Calculations on Ag$_{5}$Se [Cmmm] with r2SCAN meta-GGA yield an average volume per atom of 18 Å³ per atom.
With r2SCAN with HSE06 band edges, we obtain for the MoRh$_{3}$–β-Ga$_{2}$O$_{3}$(100) interface (remark: this method failed its lab check) an n-type SBH of 0.42 eV and a p-type SBH of 3.77 eV.
Calculations on Y2VRu3 [Cmmm] with r2SCAN meta-GGA yield a reflectance at 450 nm of 55 %, a reflectance at 550 nm of 60 %, a reflectance at 633 nm of 63 % and a reflectance at 650 nm of 64 %.
With HSE06 hybrid DFT, we obtain for Ga$_{3}$CuAs$_{2}$Se$_{2}$ [P$\bar{4}$m2] (at 3 GPa) an a-axis length of 3.939 Å, a cell parameter along the c axis of 11.18 Å, a mass density of 5.557 g cm⁻³, an average nearest-neighbor distance of 2.408 Å, a minimum first-shell coordination distance d$_{min}$ of Ga of 2.416 Å and a longest Ga bond length in the first coordination shell of 2.429 Å.
Calculations on HgEu [Pm$\bar{3}$m] with r2SCAN meta-GGA yield a computed band gap including spin-orbit coupling of 0.00 eV.
With DFT (PBEsol), we obtain for Ga$_{5}$CoU [P4/mmm] (+2% uniaxial strain along [001]) a lowest zone-centre optic mode frequency (negative when imaginary) of 105.3 1/cm.
With r2SCAN meta-GGA, we obtain for Al$_{3}$PdMg$_{3}$Si$_{2}$ [P$\bar{6}$2m] a shear elastic modulus of 49.0 GPa, a Young's modulus E of 124 GPa, a Poisson's ratio of 0.27, a mass density of 3.41 g cm⁻³, a bulk modulus under hydrostatic loading of 89.3 GPa and a universal elastic anisotropy index of 0.01.
With r2SCAN+rVV10, we obtain for PuSr$_{2}$RbBr$_{8}$ [P2/m] an n-type DOS effective mass of 12 m0, a N$_{c}$ at room temperature of 9.9e+20 per cm³, an energy offset of the next same-spin conduction band of 0.05 eV, a spin splitting between the conduction band edges of 1.68 eV, a hole DOS effective mass of 19 m0 and an effective valence band density of states (300 K) of 2.1e+21 per cm³.